DFT results

La2Pd4CuAl3 in P-4m2 by r2SCAN => shear modulus of elasticity 19.6 GPa, E 55.3 GPa, Poisson's ratio ν 0.41, D_calc 7.25 g/cm³, bulk modulus under hydrostatic loading 103 GPa, universal anisotropy factor A_U 1.1
HgBiSb (mercury bismuth antimonide) in P21/m, no. 11 by r²SCAN+rVV10 => lightness (L*) 80, CIELAB a* -3, b* -2, chroma C* 4
CuCoV4O12 (copper cobalt vanadium oxide) in P1, no. 1 by r²SCAN+U => formation energy relative to the convex hull 9 meV per atom, D_calc 3.63 g/cm³
MgNbCoIr in F-43m by r2SCAN => average Mg Bader charge 1.60 e, average Nb Bader charge 1.23 e, average Co Bader charge -0.55 e, average Ir Bader charge -2.28 e
Sr2Cr2O7 in C2/m by r²SCAN+U => ΔH_f -2.45 eV per atom
Re-Be compound Re2Be in I4/mcm, no. 140 by r²SCAN+DMFT at 600 K with a fixed double counting, paramagnetic => paramagnetic DMFT band gap 0.0 eV, DMFT quasiparticle mass enhancement m*/m_b 1.08, instantaneous local moment (DFT+DMFT) 1.659 μ_B
Nd2Ru2O7 (neodymium ruthenium oxide) in Fd-3m, no. 227 by PBEsol+U => maximum polar-mode LO frequency ω_LO 652 1/cm
TlCu2O2 (thallium copper oxide) in Imma, no. 74 by r²SCAN shifted to the HSE06 gap => long-wavelength index of refraction 2.70, high-frequency dielectric constant ε_∞ 7.30, n at 589 nm 3.05, double refraction at long wavelengths 0.322, birefringence value (Δn) at λ = 589 nm 0.536, direct-transition absorption onset at α = 1 × 10⁴ cm⁻¹ 2.46 eV
Mg2HgZnS4 (magnesium mercury zinc sulfide) in I-42m, no. 121, Mn incorporated on the Mg sublattice by r²SCAN with HSE06 band edges => emission FWHM at 300 K for electron capture in charge state +1 0.36 eV
Eu2Re6S11 (europium rhenium sulfide) in R-3c, no. 167 by r²SCAN shifted to the HSE06 gap => computed blueshift of the absorption onset from the bandgap 0.17 eV, direct-transition absorption onset at α = 10 × 10⁴ cm⁻¹ 2.28 eV, coefficient of direct absorption for 589 nm light 0.00 per μm, ideal PCE at 0.5 μm absorber thickness (direct transitions only) 17.0 %
F-43m GaN(110) on F-43m SiC(110) by r²SCAN+rVV10 with HSE06 band edges => VBO (film relative to the substrate) -0.872 eV, CBO (film relative to the substrate) -0.0918 eV; vs measured: the interface of GaN with SiC: valence band offset = 0.48 eV (in size, (0001) face, type II, capacitance-voltage); the interface of SiC with GaN: conduction band offset = 0.62 eV (in size, on 6H-SiC, type-II)
Pd-Au-Bi compound Pd9AuBi2 in P4/mmm, no. 123 by r2SCAN => intensity reflection coefficient at 450 nm 63 %, intensity reflection coefficient at 550 nm 67 %, intensity reflection coefficient at 633 nm 65 %, intensity reflection coefficient at 650 nm 65 %
YbB4 in P4/mbm by r2SCAN => D(E_F) with spin-orbit interaction 0.77 per eV per atom
Ta-Co-Al compound TaCo4Al5 in P4/mmm, no. 123, (101) face, 11.1 Å slab by LDA => vacuum work function 4.34 eV
Ga2In4N3As3 in P-4m2, no. 115 by PBEsol => ΔH_f 0.03 eV per atom
cubic Rh2CuO4 by r²SCAN+U => net magnetic moment μ 0.14 μB per atom
Zn3B7O13F boracite by r2SCAN => bulk-to-shear modulus ratio 1.61, longitudinal wave speed c_L 8.57 km/s, transverse elastic wave velocity v_t 5.00 km/s, average sound velocity 5.54 km/s, Debye characteristic temperature 791 K, minimum lattice thermal conductivity κ_min 2.4 W/m-K
Mn2HfSe4 (manganese hafnium selenide) in Cmmm, no. 65 by r2SCAN => maximum altermagnetic spin splitting 0.69 eV, avg. altermagnetic splitting ΔE_avg 0.087 eV, altermagnetic (AM) stabilisation energy ΔE = min(E_non-AM) − min(E_AM) 1.5 meV per magnetic atom
Zr-Ni-Au-In compound ZrNiAuIn in F-43m, no. 216 by r2SCAN => interband part of Im ε(ω) at a photon energy of 3 eV 15, interband part of Im ε(ω) at a photon energy of 5 eV 9.4
WB4 (tungsten boride) in P63/mmc, no. 194 by r2SCAN => absorption cross section per unit volume of a small sphere in water from 400 to 700 nm 12 μm²/μm³, absorption cross section per unit volume of a small sphere in water from 700 to 1350 nm 3.4 μm²/μm³
La2RhIr4Ge3 (lanthanum rhodium iridium germanide) in P-4m2, no. 115 by r2SCAN => cell volume per atom 18.7 Å3/atom
La2CuAl6Si4 in R-3m, (10-11) surface, 10.8 Å film by HSE06 (remark: doubtful: it includes the strain energy of another functional's geometry) => surface energy γ 1.18 J/m^2
Mg2FeO4 in Cmmm by r²SCAN+U => net magnetic moment μ 0.00 μB per atom
SrCu2In2 in C2/m by r2SCAN => interband part of Im ε(ω) at a photon energy of 0.5 eV 44, interband part of Im ε(ω) at a photon energy of 0.75 eV 38, interband part of Im ε(ω) at a photon energy of 1 eV 22, interband part of Im ε(ω) at a photon energy of 1.25 eV 20, interband part of Im ε(ω) at a photon energy of 1.5 eV 20, interband part of Im ε(ω) at a photon energy of 2 eV 9.9
NbBr3F6 in P-1 by HSE06 => computed minimum vertical gap between the valence and conduction bands 3.01 eV, bandgap calculated with spin–orbit coupling (SOC) 2.95 eV
6H-CdI2 in P-3m1, no. 164 by r²SCAN+rVV10 shifted to the HSE06 gap => long-wavelength index of refraction 2.23, high-frequency dielectric constant ε_∞ 4.97, n at 589 nm 2.34, double refraction at long wavelengths 0.030, birefringence value (Δn) at λ = 589 nm 0.032, Abbe number 16; vs measured: CdI2 (phase not stated): refractive index = 2.7 (at 600 nm), electronic permittivity = 4.3 (along c, infrared reflectivity), size of the birefringence = 0.3 (single crystal, at 400 nm, approximate, uniaxial negative, near absorption threshold)
Ti-Ir-Ga compound Ti3Ir2Ga3 in P-62m, no. 189 by PBEsol + SOC => free-carrier plasma frequency 2.1 eV, root-mean-square Fermi velocity 0.29 ×10⁶ m/s, ħω_ln 18 meV, ħω̄_2 21 meV, product λ⟨ω²⟩ of electron-phonon coupling strength and mean-square phonon energy 140 meV², median phonon energy weighted by α²F(ω)/ω 18 meV
K3NaV2Cl9 in C2/m by r²SCAN+U+rVV10 => spacing between the uppermost valence band and the next one of like spin 0.40 eV
C18H19N in C2, no. 5 by r²SCAN+rVV10 shifted to the HSE06 gap => direct-transition absorption onset at α = 1 × 10⁴ cm⁻¹ 4.18 eV, computed blueshift of the absorption onset from the bandgap 0.05 eV, direct-transition absorption onset at α = 10 × 10⁴ cm⁻¹ 4.18 eV, coefficient of direct absorption for 589 nm light 0.00 per μm, ideal PCE at 0.5 μm absorber thickness (direct transitions only) 0.0 %
BaZrxTi1−xO3 (x = 0.5)/BaxSr1−xZrO3 (x = 0.5), (001) orientation, at the in-plane lattice constant of Ba0.5Sr0.5ZrO3 by a dielectric-dependent hybrid + SOC (remark: this method failed a lab check: barrier for electrons) => CBO (second layer relative to the first layer) 1.017 eV
Nd-Ni-In compound NdNi2In in Pmma, no. 51 by r2SCAN => shortest Ni–Ni bond length 2.52 Å, Ni–In nearest-neighbor distance 2.62 Å, Nd–Ni nearest-neighbor distance 2.70 Å
CF-type Al2CaO4, at 600 kelvin by r2SCAN => lattice thermal conductivity 6.9 W/m-K, κ_L (isotopically pure) 7.0 W/m-K, phonon thermal conductivity for a grain size of 100 nm 6.1 W/m-K, thermal diffusivity α (lattice only) 1.7 mm²/s, constant-volume volumetric heat capacity ρc_v 3.98 MJ/(m³ K), heat-capacity-weighted anharmonic linewidth (% of frequency) 2.4